Calculated properties

According to DFT (r2SCAN), Mn5As4 (space group #36) (remark: another defect is cheaper) has an energy of the cheapest swap of two unlike atoms of 3.09 eV. At the DFT (r2SCAN) level, In2Mg2Te5 (space group #164) shows an energy of the cheapest swap of two unlike atoms of 0.04 eV. At the DFT (r2SCAN) level, LaMg2Si2 (space group P4/mmm) shows an energy of the cheapest swap of two unlike atoms of 2.37 eV. At the DFT (r2SCAN) level, Ru2ThP2 (space group #62) (elements: metals) (remark: another defect is cheaper) shows an energy of the cheapest swap of two unlike atoms of 6.78 eV. According to r2SCAN+rVV10, HfCuCsTe3 (space group #63) (elements: metals) (remark: another defect is cheaper) has an energy of the cheapest swap of two unlike atoms of 1.68 eV. According to DFT (r2SCAN), half-Heusler CoNbGe (elements: metals) has an energy of the cheapest swap of two unlike atoms of 5.15 eV. At the DFT (r2SCAN) level, VFe2Se3 (space group #11) shows an energy of the cheapest swap of two unlike atoms of 1.06 eV.